{"formula": "Sc3MgO", "sg": "Cm", "xc": "DFT-r2SCAN", "second-order elastic constant C44 [GPa]": 40.7, "second-order elastic constant C55 [GPa]": 40.4, "second-order elastic constant C66 [GPa]": 37.9, "second-order elastic constant C15 [GPa]": -4.5, "second-order elastic constant C25 [GPa]": 0.6, "second-order elastic constant C35 [GPa]": -2.5}
{"formula": "orthorhombic intermetallic Hf2Co2Cu", "sg": "Immm", "xc": "DFT-r2SCAN", "second-order elastic constant C44 [GPa]": 31.9, "second-order elastic constant C55 [GPa]": 55.8, "second-order elastic constant C66 [GPa]": 58.0}